[r²SCAN] layered double perovskite La2CuSnO6: energy above hull = 19 meV/atom, cohesive energy = 5.82 eV/atom, density = 7.07 g/cm³, formation energy with spin-orbit coupling = -2.610 eV/atom
[r²SCAN] cubic La3Cu3Sb4 (I-43d): energy above hull = 0.0 meV/atom, cohesive energy = 4.32 eV/atom, density = 7.52 g/cm³, formation energy with spin-orbit coupling = -0.953 eV/atom
[r²SCAN] TlBaScF6 (P312): energy above hull = 98 meV/atom, cohesive energy = 5.15 eV/atom, density = 4.74 g/cm³, formation energy with spin-orbit coupling = -3.638 eV/atom
[r2SCAN+U] tetragonal CuFeAlO4 (P4_122): energy above hull = 70 meV/atom, density = 5.01 g/cm³
[r2SCAN+U] MnCrTi(PO4)3 (R3c): energy above hull = 0.0 meV/atom, density = 3.32 g/cm³
[r2SCAN+U] monoclinic Na5PuO6 (C2/m): energy above hull = 0.0 meV/atom, density = 4.94 g/cm³
[r2SCAN+rVV10] K8At3Br4 (C2/m): energy above hull = 54 meV/atom, density = 3.24 g/cm³, formation energy with spin-orbit coupling = -1.548 eV/atom
[r²SCAN] half-Heusler GdNiSb: energy above hull = 0.0 meV/atom, cohesive energy = 4.69 eV/atom, density = 8.66 g/cm³, formation energy with spin-orbit coupling = -0.946 eV/atom
[r2SCAN+rVV10] trigonal UHfSnS6 (P-31c): energy above hull = 142 meV/atom, cohesive energy = 5.08 eV/atom, density = 5.52 g/cm³, formation energy with spin-orbit coupling = -1.250 eV/atom
[r²SCAN] rhombohedral SrBi2O3(TeO3) (R3): energy above hull = 106 meV/atom, cohesive energy = 4.16 eV/atom, density = 6.92 g/cm³, formation energy with spin-orbit coupling = -1.495 eV/atom
[r2SCAN+U] trigonal SrInMoF6 (P-31c): energy above hull = 120 meV/atom, density = 4.10 g/cm³
[r²SCAN] tetragonal Fr3Mg2F7 (I4/mmm): energy above hull = 48 meV/atom, density = 6.60 g/cm³, formation energy with spin-orbit coupling = -3.315 eV/atom